DFT results

Formula	Space group	System	Functional	Remark	Result	experiment
tetragonal Ca3Al2O6	No. 139	-	DFT-PBEsol	-	min. optical phonon freq. at Γ (imag. as negative) 124.5 cm⁻¹; ⟨ε_∞⟩ 3.687; directionally averaged long-wavelength refractive index 1.920; extraordinary minus ordinary refractive index 0.031	Ca3Al2O6 (Pa-3): refractive index 1.71 (at 589 nm, 298 K)
Hf2TeOH2Br2	Pm	-	SevenNet-l3i5+D3(BJ) (machine-learned potential)	-	min. optical phonon freq. at Γ (imag. as negative) 71.52 cm⁻¹	-
Sr3TiAl2O9	P-3m1	-1% biaxial strain in the (0001) plane	MACE-MPA-0 (machine-learned potential)	-	min. optical phonon freq. at Γ (imag. as negative) 108.0 cm⁻¹	-
rhombohedral Pb2Cd2SnSe5	No. 166	-	PET-OMAD-S (machine-learned potential)	-	min. optical phonon freq. at Γ (imag. as negative) 34.98 cm⁻¹	-
cubic TaOs2In	No. 225	-	DFT-r2SCAN	-	min. optical phonon freq. at Γ (imag. as negative) 135.5 cm⁻¹	-
tetragonal TiTaCoAl5	No. 123	-	PET-OMat-S (machine-learned potential)	not the ground state	min. optical phonon freq. at Γ (imag. as negative) 45.56 cm⁻¹	-
rhombohedral Mg2SeTe	No. 166	-	DFT-PBEsol	-	min. optical phonon freq. at Γ (imag. as negative) 78.71 cm⁻¹; ⟨ε_∞⟩ 7.940; directionally averaged long-wavelength refractive index 2.818	-
rhombohedral HgZn3SeTe3	No. 160	-	Stillinger-Weber (force field)	-	min. optical phonon freq. at Γ (imag. as negative) 35.65 cm⁻¹	-
orthorhombic InNbO4	No. 30	-	DFT-PBEsol	-	min. optical phonon freq. at Γ (imag. as negative) 122.7 cm⁻¹; ⟨ε_∞⟩ 5.351; directionally averaged long-wavelength refractive index 2.313	-
cubic ScIr3C	No. 221	-	DFT-PBEsol	-	min. optical phonon freq. at Γ (imag. as negative) 60.93 cm⁻¹	-
Na2TaBiO6	R3	-	DFT-HSE06	-	min. optical phonon freq. at Γ (imag. as negative) 36.77 cm⁻¹	-
monoclinic Na5InO4	No. 10	-	DFT-PBEsol	-	min. optical phonon freq. at Γ (imag. as negative) 63.90 cm⁻¹	-
monoclinic TaP2	No. 12	-	DFT-PBEsol	-	min. optical phonon freq. at Γ (imag. as negative) 139.4 cm⁻¹	-
orthorhombic Ba2Au2Sn	No. 71	+1.5% biaxial strain in the (100) plane	MACE-MPA-0 (machine-learned potential)	-	min. optical phonon freq. at Γ (imag. as negative) 46.51 cm⁻¹	-
hexagonal GePBr	No. 186	at 3 GPa	rev-vdW-DF2	-	min. optical phonon freq. at Γ (imag. as negative) -52.23 cm⁻¹	-
orthorhombic CsHg2GaSe4	No. 23	-	DFT-PBEsol	-	min. optical phonon freq. at Γ (imag. as negative) 19.17 cm⁻¹	-
rhombohedral Nb2GaC	No. 160	-	PET-OMat-S (machine-learned potential)	-	min. optical phonon freq. at Γ (imag. as negative) 118.3 cm⁻¹	-
orthorhombic BiMoN3	No. 63	-	DFT-PBEsol	-	min. optical phonon freq. at Γ (imag. as negative) -45.04 cm⁻¹	-
tetragonal InAlGe2	No. 123	-	DFT-PBEsol	-	min. optical phonon freq. at Γ (imag. as negative) 50.30 cm⁻¹	-
YNi2Si2	I4/mmm	+2% biaxial strain in the (110) plane, other dimensions held	DFT-HSE06	-	min. optical phonon freq. at Γ (imag. as negative) 119.6 cm⁻¹	-
rhombohedral HgCdSTe	No. 160	-	DFT-r2SCAN	-	min. optical phonon freq. at Γ (imag. as negative) 20.92 cm⁻¹	-
GaAl2As3	I-4m2	+1.2% biaxial strain in the (110) plane	DFT-PBEsol	-	min. optical phonon freq. at Γ (imag. as negative) 77.31 cm⁻¹; lattice thermal conductivity at 300 K, averaged over x, y and z 35.98 W/mK; phonon thermal conductivity κ_ph in the plane normal to c at 300 K 39.20 W/mK; directionally averaged lattice thermal conductivity at 300 K without isotope scattering 36.33 W/mK	-
rhombohedral ScZn2SbO6	No. 146	+3.6% uniaxial strain along [0001], other dimensions held	DFT-r2SCAN	-	min. optical phonon freq. at Γ (imag. as negative) 72.77 cm⁻¹; ⟨ε_∞⟩ 4.272; directionally averaged long-wavelength refractive index 2.067; extraordinary minus ordinary refractive index -0.006	-
trigonal Ca2RuZn6	No. 164	-	DFT-PBEsol	-	min. optical phonon freq. at Γ (imag. as negative) 86.06 cm⁻¹; phonon-limited in-plane resistivity ρ_ab at 300 K 34.70 μΩ-cm; c-axis electron-phonon resistivity at 300 K 34.41 μΩ-cm; λ 0.400; mean free path l_e of conduction electrons at 300 K 5.775 nm	-
rock-salt InAs	No. 225	-2% biaxial strain in the (001) plane	HISS	-	min. optical phonon freq. at Γ (imag. as negative) 59.90 cm⁻¹	-
orthorhombic Cu2PbTe3	No. 44	on the lattice of Cu2SnTe3	DFT-PBEsol	-	min. optical phonon freq. at Γ (imag. as negative) 29.66 cm⁻¹	-
orthorhombic HgCd2S2Se	No. 44	-	PET-OMAD-S (machine-learned potential)	-	min. optical phonon freq. at Γ (imag. as negative) 27.19 cm⁻¹	-
3R-NbS2	R3m	+2.25% shear strain between [11-20] and [1-100]	optB88-vdW	-	min. optical phonon freq. at Γ (imag. as negative) 205.6 cm⁻¹	-
trigonal BAl2P2As	No. 156	-	DFT-PBEsol	-	min. optical phonon freq. at Γ (imag. as negative) 75.49 cm⁻¹	-
Ge4Sn2S4TeSe	Cm	-1.5% biaxial strain in the (001) plane, other dimensions held	DFT-r2SCAN	doubtful: it relaxed to a cell whose proportions differ from the given one's by over 8%	min. optical phonon freq. at Γ (imag. as negative) 45.28 cm⁻¹	-
perovskite MgGeO3	No. 62	-	DFT-HSE06	-	min. optical phonon freq. at Γ (imag. as negative) -39.11 cm⁻¹	-
tetragonal Be5Se2Te3	No. 119	at 12 GPa	DFT-PBEsol	-	min. optical phonon freq. at Γ (imag. as negative) 68.57 cm⁻¹; lattice thermal conductivity at 300 K, averaged over x, y and z 50.02 W/mK; phonon thermal conductivity κ_ph in the plane normal to c at 300 K 58.02 W/mK; directionally averaged lattice thermal conductivity at 300 K without isotope scattering 65.12 W/mK	-